DFT results

We ran DFT-r2SCAN on Ti8Sn2C3N3 (P-3m1) and found that its volume of the conventional unit cell (Z = 1) is 193.9 Å³.

We ran r²SCAN+rVV10 on Ba2Sb2Se5 (No. 164) and found that its cell volume is 277.1 Å³, its number of atoms in the cell is 9 and its volume per atom is 30.79 Å³.

We ran DFT-r2SCAN on MoW4V4 (No. 139) and found that its volume of the unit cell is 264.8 Å³ and its number of atoms in the cell is 18.

We ran r²SCAN-L on NiMo2Si2 (No. 127) and found that its volume of the conventional unit cell is 133.8 Å³ and its number of atoms in the cell is 10.

We ran r²SCAN+U on GaFe3La2Ba4O12F2 (No. 51) and found that its unit cell volume (48 atoms) is 680.2 Å³.

When Ni2CaBaSi2 (No. 99) is calculated with MACE-MPA-0 (machine-learned potential) (remark: doubtful: it relaxed to a cell whose proportions differ from the given one's by over 8%), the unit cell volume is 137.5 Å³, the number of formula units Z is 1 and the volume per atom is 22.91 Å³.

We ran rigid-ion Morse (force field) on BaCaGe2O6 (P4/mmm) and found that its unit cell volume (10 atoms) is 112.7 Å³.

We ran DFT-r2SCAN on Sn4FeLa2 (No. 38) and found that its cell volume V is 379.1 Å³, its number of formula units Z is 2 and its volume per atom is 27.08 Å³.

When AgPdTi2 (No. 25) is calculated with EAM (force field), the unit-cell volume (Z = 1) is 68.78 Å³ and the volume per atom is 17.20 Å³.

When CsC8 (P6/mmm) is calculated with DFT-r2SCAN, the cell volume V is 128.5 Å³ and the number of formula units Z is 1.

When Ag2CdMg (No. 225) is calculated with vdW-DF-cx, the unit cell volume is 291.2 Å³ and the number of atoms in the cell is 16.

When Ni9BaP5 (No. 194) is calculated with DFT-r2SCAN, the volume of the unit cell (30 atoms) is 391.8 Å³ and the volume per atom is 13.06 Å³.